Calculated properties

According to SevenNet-0 (machine-learned potential), hexagonal TiNb₂N₃ (P6̄m2) has a G_VRH of 139.6 GPa, a Young's modulus (Voigt–Reuss–Hill average) of 366.7 GPa, a C11 of 497.8 GPa, a C12 of 246.4 GPa, a C13 of 186.3 GPa and a C33 of 744.5 GPa.
According to MACE-MPA-0 (machine-learned potential), KSr2InBr6 (R3) has a G_VRH of 6.09 GPa, a Young's modulus (Voigt–Reuss–Hill average) of 16.40 GPa, a C11 of 28.20 GPa, a C12 of 16.77 GPa, a C13 of 14.22 GPa and a C33 of 18.42 GPa.